Calculated properties

With a calculation of masses (PBEsol's bands fitted to HSE06's, with spin-orbit coupling), we obtain for LiBeSb (R3m) an assured electron density-of-states effective mass (HSE06) of 2.20 mₑ.